Simulation summary

MgSr2Ba8 (C2/m)
functional: DFT (r2SCAN)
crystallographic density D_x: 3.26 g/cm³

MnCs2Po2 (Ibam)
functional: r2SCAN+rVV10 shifted to the HSE06 gap
real part of the refractive index for E ∥ a at 589 nm: 2.41
index of refraction along b at a wavelength of 589 nm: 2.44
index of refraction along c at a wavelength of 589 nm: 2.62

Zn5Pt4Sr2 (Fmmm)
functional: DFT (r2SCAN)
resistivity × MFP, worst axis: 67.3 ×10⁻¹⁶ Ω m²

PbAgTeF (P4/nmm), at 3 GPa
functional: DFT (r2SCAN)
remark: without LO-TO splitting
highest optical phonon frequency at Γ: 245 cm⁻¹

ZrCoGe2 (P4/nmm)
functional: DFT (r2SCAN)
mean Bader charge on zirconium atoms: 1.58 e
mean Bader charge on cobalt atoms: -0.29 e
mean Bader charge on germanium atoms: -0.65 e

WLuMgCaO6 (Cm), on the lattice of CaMgScWO6
functional: SevenNet-0 (machine-learned potential)
lowest zone-centre optic mode frequency (negative when imaginary): 98.81 cm⁻¹

CoSi2 on Si(001), with segregated Y
functional: DFT (r2SCAN)
specific interface energy γ_i: 0.77 J m-2

Al4CaTe7 (Pmn21), at 300 K
functional: r2SCAN+rVV10
frequency below which phonons contribute 50% of κ_L: 26 cm⁻¹
frequency below which phonons contribute 90% of κ_L: 83 cm⁻¹

GaCsI4 (I-4)
functional: r2SCAN+rVV10
average electron effective mass: 1.00 m_0

Ca2Pd3ZnAl4 (P-4m2)
functional: DFT (r2SCAN)
shear modulus G: 18.8 GPa
elastic modulus: 52.6 GPa
Poisson's ratio ν: 0.40
crystallographic density D_x: 5.00 g/cm³
bulk modulus: 85.8 GPa
universal anisotropic index: 0.78

a-O63.64Zr18.18Al18.18, Ti_{Zr} defect, mean over sites
functional: hybrid DFT (HSE06)
remark: this method failed its lab check; a learned potential made the glass; the carrier often lies away from the defect
charge-state transition level (1+/0) referenced to the VBM: 0.81 eV
charge-state transition level (1+/0) under the CBM: 4.47 eV
charge-state transition level (1-/2-) referenced to the VBM: 4.87 eV
charge-state transition level (1-/2-) under the CBM: 0.40 eV

Al2CaTe4 (P4/nbm), Al_{Te} defect
functional: hybrid DFT (HSE06)
remark: further charges may be stable
charge-state transition level (1-/2-) referenced to the VBM: 1.92 eV
charge-state transition level (1-/2-) under the CBM: 0.06 eV